Computed values

compound & space group & theory & result \\
\hline
orthorhombic barium bromoiodide & Pnma, no. 62 & r2SCAN + spin-orbit coupling & hole-band spin splitting 0.00 meV; spin-splitting coefficient α_VB 0.00 eV Å; CB spin splitting 0.00 meV; SOC-induced spin-splitting parameter α (conduction band) 0.00 eV Å \\
trigonal potassium strontium chromium fluoride (KSrCrF6) & P-31c, no. 163 & r2SCAN+U & Sr quadrupolar coupling magnitude 63.9 MHz; max. NQR freq. (Sr) 10.7 MHz; electric field gradient V_zz at Cr 0.49 ×10²¹ V/m²; EFG asymmetry parameter η at the Cr site 0.00; Cr quadrupolar coupling magnitude 1.79 MHz; max. NQR freq. (Cr) 0.897 MHz \\
orthorhombic hydrogen chloride & Cmc21, no. 36 & r2SCAN+rVV10 & ΔH_f -0.63 eV/atom \\
trigonal Cs3GdSb2O6 & P-3m1, no. 164 & r²SCAN & Cs RMS displacement per axis at 298 K 0.120 angstrom; Gd RMS displacement per axis at 298 K 0.084 angstrom; Sb RMS displacement per axis at 298 K 0.086 angstrom; O RMS displacement per axis at 298 K 0.117 angstrom \\